Simulation summary

Q: What does r2SCAN+rVV10 give for FeIn2SiSe6 (C2)?
A: The unit cell volume (40 atoms) is 1059 Å³.

Task: estimate the r2SCAN result for WMo2NiB3 (Cmcm).
Answer: unit cell volume (Z = 4) 287.0 Å³

Q: What does r2SCAN+rVV10 give for ZnGaSe2 (Pm)?
A: The volume of the unit cell is 1889 Å³ and the number of atoms in the cell is 80.

Task: estimate the rVV10 result for NdTe3 (Cmcm).
Answer: volume of the unit cell (Z = 4) 519.4 Å³

Task: estimate the vdW-DF3-opt1 result for ZnIn2 (Cmmm).
Answer: cell volume V 268.3 Å³ and number of atoms in the cell 12

Q: What does PET-OMAD-S (machine-learned potential) give for rock-salt YS?
A: The cell volume (Z = 4) is 162.6 Å³.

Q: What does PET-OMat-S (machine-learned potential) give for hexagonal Ga₂AlN₃ (P6₃mc, hexagonal)?
A: The unit cell volume is 136.5 Å³ and the number of atoms in the cell is 12.

Q: What does r2SCAN give for rhombohedral Ca₃ZnO₄ (R3̄c, rhombohedral)?
A: The conventional cell volume (hexagonal axes, Z = 6) is 632.2 Å³ and the volume per atom is 13.17 Å³.